Simulation summary

HSE06 hybrid DFT gives InAl2GaP3Sb (space group Pm) a unit cell volume of 189.8 Å³, a number of atoms in the cell of 8 and a volume per atom of 23.72 Å³.
r2SCAN meta-GGA gives BaCu2As2 (space group P4/nmm) a volume of the unit cell (Z = 2) of 199.1 Å³.
DFT-LDA gives Ga2AlN3 (space group I-4m2) a cell volume V (Z = 2) of 130.4 Å³.
DFT-LDA predicts that Zr2CO (space group Imma) has a unit cell volume (32 atoms) of 383.3 Å³.
GGA-PBE predicts that SnSb2S2Te2 (space group I-4m2) has a unit cell volume (Z = 2) of 403.0 Å³ and a volume per atom of 28.78 Å³.
r2SCAN meta-GGA gives CaPdSn (space group Pnma) a volume of the unit cell of 271.8 Å³ and a number of formula units Z of 4.
r²SCAN+U predicts that CrSnO2 (space group P6_3/mmc) has a conventional cell volume of 106.3 Å³ and a number of atoms in the cell of 8.
GGA-PBEsol predicts that LaLuP2 (space group R-3m) has a unit cell volume (hexagonal axes, Z = 3) of 280.5 Å³ and a volume per atom of 23.38 Å³.
r²SCAN+rVV10 predicts that RbZnScSe3 (space group Cmcm) has a unit cell volume (Z = 4) of 623.8 Å³.
GGA-PBEsol gives HfTi2Pt4Sb4 (space group Fmm2) (remark: doubtful: it relaxed to a cell whose proportions differ from the given one's by over 8%) a unit cell volume of 946.8 Å³ and a number of atoms in the cell of 44.
PET-OMat-S (machine-learned potential) predicts that Cd3MgSe4 (space group Cmmm) has a conventional cell volume of 369.9 Å³ and a number of formula units Z of 2.
r²SCAN+D3(BJ) predicts that Ca4Rh4SnSi2GeN4 (space group Pm) has a unit-cell volume (16 atoms) of 262.2 Å³.
GGA-PBEsol predicts that Ag2CuIn2 (space group I4mm) has a volume of the unit cell (Z = 2) of 183.0 Å³ and a volume per atom of 18.30 Å³.
GGA-PBEsol predicts that Sc2YGaSiO8 (space group Cm) has a cell volume (Z = 2) of 302.5 Å³.
MACE-MPA-0 (machine-learned potential) gives Ti2V3Fe (space group R-3m) (remark: doubtful: it relaxed to a cell whose proportions differ from the given one's by over 8%) a unit cell volume (hexagonal axes, Z = 3) of 256.7 Å³ and a volume per atom of 14.26 Å³.
GGA-PBEsol predicts that ZnHfN2 (space group P3m1) has a unit-cell volume of 47.37 Å³ and a number of formula units Z of 1.
r2SCAN meta-GGA predicts that SrIrFeB2 (space group I-4m2) has a unit cell volume of 154.4 Å³ and a number of formula units Z of 2.
HSE06 hybrid DFT gives Pb7O4(BO3)Br3 (space group C2/c) a conventional cell volume (144 atoms) of 3224 Å³.
r2SCAN meta-GGA gives Li3Mg3GaPb2 (space group P-62m) a unit cell volume of 189.8 Å³ and a number of atoms in the cell of 9.
rev-vdW-DF2 gives MnSeO4 (space group Ama2) a cell volume (24 atoms) of 312.4 Å³.
SevenNet-0 (machine-learned potential) gives ZnSiN2 (space group R-3m) a unit cell volume (hexagonal axes, 12 atoms) of 105.4 Å³.
GGA-PBE predicts that HfZrSi2O8 (space group I-4m2) has a volume of the conventional unit cell (24 atoms) of 267.0 Å³.
GGA-PBEsol gives Na2HgSnSSe3 (space group Cm) a cell volume (Z = 2) of 468.6 Å³.
WC predicts that Sn4Pb (space group I4/m) has a unit cell volume of 280.7 Å³, a number of formula units Z of 2 and a volume per atom of 28.07 Å³.
GGA-PBEsol predicts that TiNb6In (space group Amm2) has a unit-cell volume of 284.0 Å³ and a number of atoms in the cell of 16.
r2SCAN meta-GGA predicts that TiRu2Zn (space group Fm-3m) has a unit cell volume (Z = 4) of 221.6 Å³.
r2SCAN meta-GGA predicts that LaNiCuSi2 (space group I-4m2) has a unit cell volume (Z = 2) of 166.1 Å³.
MACE-MPA-0 (machine-learned potential) gives BaZnSeS (space group P2/m) a volume of the conventional unit cell (8 atoms) of 279.5 Å³ and a volume per atom of 34.94 Å³.
PET-OMAD-S (machine-learned potential) gives ordered Hf0.5Zr0.5O2 (space group Cmmm) a unit cell volume (12 atoms) of 150.5 Å³.
r2SCAN meta-GGA predicts that tetragonal KNbO3 has a unit-cell volume (5 atoms) of 64.91 Å³.
r²SCAN+rVV10 predicts that Mg4SnO5 (space group P21/c) has a unit cell volume of 937.6 Å³, a number of atoms in the cell of 80 and a volume per atom of 11.72 Å³.
r2SCAN meta-GGA gives TiO2(B) (space group C2/m) a cell volume V (Z = 8) of 286.9 Å³.